DFT results

- BaPdO3 [P6_3/mmc, #194]: vdW-DF3-opt2 cell volume (Z = 2) 148.4 Å³
- Mn2Fe3Al4 [I4/mmm, #139]: DFT (r2SCAN) cell volume (18 atoms) 232.7 Å³, volume per atom 12.93 Å³